crystal & symmetry & theory & VRH shear modulus G [GPa] & E$_{VRH}$ [GPa] & Poisson's ratio from the Hill-averaged bulk and shear moduli & polycrystalline longitudinal elastic wave velocity v$_{l}$ [km s⁻¹] & transverse acoustic velocity v$_{T}$ in polycrystalline form [km s⁻¹] & θ$_{D}$ from elastic constants [K] \\
\hline
ScMgGe & P6$_{3}$/mmc & SevenNet-l3i5 (machine-learned potential) & 18.07 & 49.98 & 0.383 & 4.879 & 2.122 & 264.8 \\